DFT results

We ran r2SCAN+U, at the ground state's structure on tetragonal AlNO6Si2Sr2 (P-421m) and found that its estimated energy separation from the Ce³⁺ 5d state to the conduction band minimum is 0.71 eV.